At the vdW-DF2 level, cubic RhSi2 in Fm-3m, No. 225 shows a conventional cell volume of 199.3 Å³ and a number of formula units Z of 4. At the vdW-DF-cx level, tetragonal TaSb2 (tantalum diantimonide) in P4/nmm, No. 129 shows a cell volume (6 atoms) of 135.2 Å³. At the HSEsol level, tetragonal Ge2Si in P4_32_12, No. 96 shows a cell volume of 231.7 Å³ and a number of atoms in the cell of 12. According to HSE06, trigonal Cs2SrMnBr6 in P-3m1, No. 164 has a cell volume V of 401.0 Å³ and a number of atoms in the cell of 10. At the PBE+D3(BJ) level, zincblende indium nitride shows a unit-cell volume (8 atoms) of 127.8 Å³ and a volume per atom of 15.97 Å³. At the PBEsol level, orthorhombic TiGeSi in F222, No. 22 shows a cell volume (24 atoms) of 352.1 Å³. According to PET-OMat-S (machine-learned potential), cubic perovskite rubidium calcium hydride has a cell volume of 93.66 Å³ and a number of formula units Z of 1. According to r2SCAN, orthorhombic Zr4CN2 in Imma, No. 74 has a volume of the unit cell of 398.3 Å³ and a number of atoms in the cell of 28. At the vdW-DF-cx level, K2CuGa3Se6 in C2/c shows a cell volume (96 atoms) of 2509 Å³ and a volume per atom of 26.14 Å³. According to MACE-MPA-0 (machine-learned potential), monoclinic ZrW2MoSi4 in C2/m, No. 12 (remark: doubtful: it relaxed to a cell whose proportions differ from the given one's by over 8%) has a unit-cell volume (Z = 2) of 250.4 Å³. At the r²SCAN+rVV10 level, tetragonal SrInBi2 in P4/mmm, No. 123 shows a cell volume of 122.4 Å³ and a number of atoms in the cell of 4. At the vdW-DF-C09 level, In3GaAs3Sb in Pm shows a volume of the conventional unit cell of 232.1 Å³ and a number of formula units Z of 1.